Simulation summary

Ga2LaPdSi (space group Imm2) by r2SCAN => energy above hull (E_hull) 16 meV per atom, atomization energy per atom 4.45 eV atom⁻¹, density of states at the Fermi energy 0.24 per eV per atom, unenhanced Sommerfeld coefficient γ 2.90 mJ/(mol K²), ρ 7.22 g/cm^3
Cu4InSc (space group F-43m) by r2SCAN => phonon entropy at 50 K 16.8 J/(mol K), phonon entropy at 100 K 65.4 J/(mol K), phonon entropy at 200 K 147.0 J/(mol K), phonon entropy at 298 K 202.2 J/(mol K), phonon entropy at 600 K 303.6 J/(mol K), phonon entropy at 1000 K 379.2 J/(mol K)
B2Fe3O6 (space group Pnnm) by r2SCAN+U => phonon entropy at 50 K 8 J/(mol K), phonon entropy at 100 K 40 J/(mol K), phonon entropy at 200 K 116 J/(mol K), phonon entropy at 298 K 182 J/(mol K), phonon entropy at 600 K 330 J/(mol K), phonon entropy at 1000 K 458 J/(mol K)
AgAu3In4La2 (space group P-4m2) by r2SCAN => energy above hull (E_hull) 28 meV per atom, atomization energy per atom 3.68 eV atom⁻¹, density of states at the Fermi energy 0.54 per eV per atom, unenhanced Sommerfeld coefficient γ 12.8 mJ/(mol K²), ρ 9.86 g/cm^3, formation energy per atom including spin-orbit coupling -0.641 eV atom⁻¹
1T-VS2 (space group P-3m1) by PBEsol+DMFT => electronic heat capacity coefficient 9.324 mJ/(mol K²)
Fe3Ni2Rh2 (space group C2/m) by r2SCAN => energy above hull (E_hull) 124 meV per atom, atomization energy per atom 4.95 eV atom⁻¹, density of states at the Fermi energy 0.72 per eV per atom, unenhanced Sommerfeld coefficient γ 11.97 mJ/(mol K²), ρ 9.41 g/cm^3
InNbO4 (indium orthoniobate) (space group Cmcm) by PBEsol => softest optical mode frequency at q = 0 (negative if unstable) 105.7 cm^-1, average linear thermal expansion coefficient at room temperature 4.963 ppm/°C, Grüneisen parameter at room temperature 0.448, heat capacity Cp at room temperature 115.02 J/(mol K), S(298.15 K) 127.20 J/(mol K)
NbTa2Ti6 (space group Ibam) by r2SCAN => energy above hull (E_hull) 86 meV per atom, atomization energy per atom 5.52 eV atom⁻¹, density of states at the Fermi energy 0.96 per eV per atom, unenhanced Sommerfeld coefficient γ 20.43 mJ/(mol K²), ρ 7.72 g/cm^3, formation energy per atom including spin-orbit coupling 0.084 eV atom⁻¹
Hf3Ni4As4 (space group Immm), double counting: fixed, bands: pbesol, kelvin: 600 by PBEsol+DMFT at 600 K with a fixed double counting => minimum of the magnetic-ion character at the VBM and at the CBM (DMFT, 0 if gapless or if the gap is set by a wide band) 0.00 %, electronic heat capacity coefficient by DMFT 10.9 mJ/(mol K²)
Mn5NiSi6 (space group P3), double counting: fixed, bands: r2scan, kelvin: 600 by r2SCAN+DMFT at 600 K with a fixed double counting => minimum of the magnetic-ion character at the VBM and at the CBM (DMFT, 0 if gapless or if the gap is set by a wide band) 0.00 %, electronic heat capacity coefficient by DMFT 56 mJ/(mol K²)
Bi2CaNa2Zn (space group Pmc21) by r2SCAN+rVV10 => energy above hull (E_hull) 0.0 meV per atom, atomization energy per atom 2.47 eV atom⁻¹, density of states at the Fermi energy 0.003 per eV per atom, unenhanced Sommerfeld coefficient γ 0.036 mJ/(mol K²), ρ 5.74 g/cm^3, formation energy per atom including spin-orbit coupling -0.576 eV atom⁻¹
L11 CuNi (space group R-3m) by r2SCAN, quasi-harmonic to first order, at constant pressure, with the electrons' part, if any => heat capacity at constant pressure at room temperature (r2SCAN) 48.4 J/(mol K); vs measured: Cu0.5Ni0.5 (alloy, Fm-3m): heat capacity 24 J/(mol K) (nominal 50/50 alloy)
Ag3PtY4 (space group P4/mmm) by r2SCAN => energy above hull (E_hull) 19 meV per atom, atomization energy per atom 4.41 eV atom⁻¹, density of states at the Fermi energy 0.62 per eV per atom, unenhanced Sommerfeld coefficient γ 11.60 mJ/(mol K²), ρ 7.86 g/cm^3, formation energy per atom including spin-orbit coupling -0.562 eV atom⁻¹
melt-quenched amorphous SnO2-Ga2O3-SiO2 (17.8 mol% SiO2 and 11.1 mol% Ga2O3, balance SnO2) by r2SCAN+rVV10 (remark: a learned potential made the glass) => vibrational contribution to the entropy at room temperature 2.24 k_B per atom, energy of zero-point motion 75.0 meV per atom
AgAlCdTe3 (space group Cm) by r2SCAN+rVV10 => heat capacity at 50 K and constant volume 71.4 J/(mol K), heat capacity at 100 K and constant volume 111.0 J/(mol K), heat capacity at 200 K and constant volume 136.2 J/(mol K), heat capacity at 298 K and constant volume 142.8 J/(mol K), heat capacity at 600 K and constant volume 148.2 J/(mol K), heat capacity at 1000 K and constant volume 148.8 J/(mol K)
AuHf2NV (space group P4/mmm) by r2SCAN => energy above hull (E_hull) 32 meV per atom, atomization energy per atom 6.14 eV atom⁻¹, density of states at the Fermi energy 0.31 per eV per atom, unenhanced Sommerfeld coefficient γ 3.70 mJ/(mol K²), ρ 13.2 g/cm^3, formation energy per atom including spin-orbit coupling -1.043 eV atom⁻¹